* Fe2CoPt2 in C2/m: r2SCAN net spin moment 1.75 μB/atom